Compound  Space group  Functional  Result
RbTlAu₂I₄  #23  DFT (r2SCAN)  cell volume (16 atoms) 653.5 Å³
Sr₄Sb₂Se  #139  HSEsol  volume of the conventional unit cell (14 atoms) 530.6 Å³
Ir₄P₄Te₃S  #146  hybrid DFT (HSE06)  volume of the conventional unit cell (hexagonal axes) 630.6 Å³; number of formula units Z 3
Cs₂RbRhCl₆  #225  DFT (PBEsol)  unit cell volume 1225 Å³; number of atoms in the cell 40
PrTeCl  #129  MS0  cell volume V 166.2 Å³; number of atoms in the cell 6
chalcopyrite CuGaSe2  I-42d  DFT (PBE)  unit cell volume (16 atoms) 362.3 Å³; volume per atom 22.65 Å³
Al₃Cu₂  #164  MACE-MPA-0 (machine-learned potential)  cell volume 74.17 Å³; number of atoms in the cell 5
C₁₄H₁₀In₂Cl₄O₄  #2  r2SCAN+D4  unit-cell volume (Z = 1) 441.0 Å³
La₂Co₄Sb₃As  #38  MACE-MPA-0 (machine-learned potential)  unit-cell volume 393.6 Å³; number of formula units Z 2; volume per atom 19.68 Å³
PtCoNi2Si4  Pm  MACE-MPA-0 (machine-learned potential)  cell volume V 102.4 Å³; number of formula units Z 1; volume per atom 12.80 Å³
calcium metatantalate  #147  DFT (r2SCAN)  conventional cell volume 119.6 Å³; number of formula units Z 1
theta-Al2Cu  I4/mcm  OFR2  volume of the unit cell (Z = 4) 171.7 Å³
Hf₃RhNi₂Al₃  #189  DFT (r2SCAN)  conventional cell volume (9 atoms) 143.8 Å³
Sr₂YSbO₆  #225  DFT (r2SCAN)  cell volume V 574.1 Å³; number of formula units Z 4
Bi₄Sb₂Se₃  #164  HSE06+D3  volume of the unit cell (Z = 1) 269.9 Å³
LaNiAl  #189  PET-OMat-S (machine-learned potential)  unit cell volume 182.4 Å³; number of formula units Z 3; volume per atom 20.27 Å³